According to HSE, SnGe5SeTe5 (Cm, no. 8) has a calculated band gap of 0.73 eV.

At the HSE level, NpB12H12 (P1, no. 1) shows a calculated band gap of 1.69 eV.